First-principles data

At the HISS level, M'-TaGdO4 (remark: other calculations of this phase find no net moment) shows a net magnetic moment per formula unit of 7.00 μB.
At the r2SCAN+rVV10 level, HfLiCsSe3 (space group Cmcm) shows a net magnetic moment per formula unit of 0.00 μB.
At the r2SCAN+U level, Ni2BiLi3O6 (space group Fddd) shows a net magnetic moment per formula unit of 0.00 μB.
At the DFT-PBEsol level, PdCo3 (space group P-6m2) shows a net magnetic moment per formula unit of 5.38 μB.